DFT results

orthorhombic Cr2PdO6 (Cmmm) | r²SCAN+U | volume of the unit cell: 356.0 Å³ | number of atoms in the cell: 36
monoclinic CdSn2Pb3Te6 (C2/m) | r²SCAN | cell volume: 789.0 Å³ | number of formula units Z: 2
tetragonal GaInN2 (P-4m2) | GGA-PBEsol | volume of the unit cell: 53.26 Å³ | number of formula units Z: 1 | volume per atom: 13.32 Å³
SnSi4O9 (C2) | GGA-PBEsol | unit cell volume (Z = 2): 311.3 Å³
trigonal ZnCdSe2 (P3m1) | GGA-PBE | volume of the unit cell: 106.4 Å³ | number of formula units Z: 1 | volume per atom: 26.61 Å³
hexagonal AlWTiC (P-6m2) | PET-OMAD-S (machine-learned potential) | conventional cell volume (Z = 2): 105.4 Å³
cubic Ir3Ru (Pm-3m) | r²SCAN | unit-cell volume: 56.06 Å³ | number of atoms in the cell: 4
orthorhombic ordered Sn0.75Si0.25O2 (Cmmm) | BLYP | cell volume (24 atoms): 280.6 Å³ | volume per atom: 11.69 Å³
ZnCdTe2 (P-4m2) | GGA-PBEsol | volume of the conventional unit cell (4 atoms): 123.9 Å³ | volume per atom: 30.97 Å³
spinel Fe2ZnO4 | r²SCAN+rVV10 | cell volume (56 atoms): 593.0 Å³ | volume per atom: 10.59 Å³
monoclinic AlCu4 (C2/m) | EAM (force field) | unit cell volume: 128.2 Å³ | number of atoms in the cell: 10
orthorhombic CdCs2GeTe4 (Fddd) | r²SCAN+rVV10 | unit cell volume: 2597 Å³ | number of atoms in the cell: 64 | volume per atom: 40.58 Å³
monoclinic Ti2PbO6 (C2/m) | r²SCAN+rVV10 | unit-cell volume: 215.1 Å³ | number of atoms in the cell: 18
orthorhombic Ta2HgO6 (Imm2) | DFT-LDA | cell volume V: 229.4 Å³ | number of formula units Z: 2
tetragonal AuCsC2 (P42/mmc) | B1WC | unit-cell volume (8 atoms): 235.0 Å³
tetragonal MoFeSr2O6 (P4/mmm) | PET-OMat-S (machine-learned potential) | unit cell volume: 128.0 Å³ | number of formula units Z: 1 | volume per atom: 12.80 Å³